DFT results

crystal, symmetry, case, functional, remark, surface EA [eV], expt.
Pb4CdS5, I4/m, "(001) surface, 8.8 Å film", DFT-HSE06, -, 3.13, -
ZnCr2SnO6, #146, "(01-15) surface plane, outermost layer O, subsurface O and CrSn, from the bulk band edges", r²SCAN+U, -, 3.73, -
Ge5TeSe4, C2/m, "(510) surface, ending in Ge5TeSe4 over Ge5TeSe4, from the bulk band edges", DFT-r2SCAN, -, 4.11, -
K4(H6TeO6)(P4O12)·2H2O, #15, "(001) surface plane, outermost layer 2 H, subsurface HO2 (out of KH2O3), O and Te, from the bulk band edges", DFT-r2SCAN, -, 2.16, -
Ba3GdInS6, R-3c, "(05-54) surface, ending in S over S and S, from the bulk band edges", DFT-HSE06, -, 2.28, -
ordered inverse spinel MgIn2O4, #91, "(210) surface plane, outermost layer half a plane of Mg2O4, subsurface MgIn3O4, from the bulk band edges", DFT-HSE06, -, 4.40, -
ordered Sn0.5Ge0.5, #51, "(001) surface plane, film thickness: 6.2 Å, termination: H", optPBE-vdW, -, 4.51, -
tetragonal BaTiO3, P4mm, "(100) surface, ending in BaO over TiO2, from the bulk band edges", DFT-HSE06, -, 0.23, BaTiO3 (P4mm): surface electron affinity 3.82 eV
In2AsSb, Pmc21, "(110) surface, 3.9 Å film", DFT-PBEsol, -, 3.70, -
MgScRhO4, #74, "(101) surface plane, outermost layer half a plane of Sc, subsurface Mg, from the bulk band edges", DFT-r2SCAN, -, 1.83, -
ordered Mg0.2Hg0.8Se0.2Te0.8, #44, "(100) surface plane, 4.6 Å thick", MGGAC, -, 3.52, -
RbAg3Te2, #12, "(110) surface plane, 8.7 Å thick", TM, -, 2.82, -
Tm6ReO12, #148, "(21-34) surface plane, outermost layer O (out of Tm6ReO12), subsurface Tm6ReO11 (out of Tm6ReO12) and Tm6ReO12, from the bulk band edges", DFT-r2SCAN, 4f levels left out, 3.76, -
artroeite (H2PbAlO2F3), -, "(010) surface plane, 11.6 Å thick", DFT-PBEsol, -, 2.83, -
Cs3B6H12Se4Br, #186, "(10-10) surface plane, outermost layer half a plane of H2Br2, subsurface 2 H, from the bulk band edges", DFT-r2SCAN, -, 1.34, -
antipolar orthorhombic ZrO2, -, "(001) surface plane, outermost layer O, subsurface Zr, from the bulk band edges", DFT-HSE06, -, 3.25, ZrO2 (phase not stated): surface electron affinity 2.07 eV
Ba2TaMoO6, #225, "(100) surface plane, outermost layer Ba2O2, subsurface TaMoO4, from the bulk band edges", r²SCAN+U, -, 0.31, -
Ca2SiO4, #14, "(010) surface plane, outermost layer Ca, subsurface O, O, Ca and O, from the bulk band edges", DFT-HSE06, -, -0.70, -
ordered Mg0.25Cd0.5Zn0.25S, #160, "(11-20) surface plane, 8.0 Å thick", HISS, -, 3.51, -
RhSbS, #198, "(001) surface plane, 9.0 Å thick", DFT-HSE06, -, 4.55, -
YCd4O(BO3)3, #8, "(010) surface plane, outermost layer O, subsurface B, from the bulk band edges", DFT-HSE06, -, 5.57, -
CuSn2GaO4, #12, "(100) surface plane, 11.3 Å thick", DFT-PBEsol, -, 3.37, -
Pd3P2S8, #164, "(0001) surface plane, outermost layer S, subsurface P, from the bulk band edges", DFT-HSE06, -, 4.57, -
Mg2Cd2S3Te, R3m, "(11-20) surface, 6.3 Å film", r²SCAN+rVV10, -, 3.61, -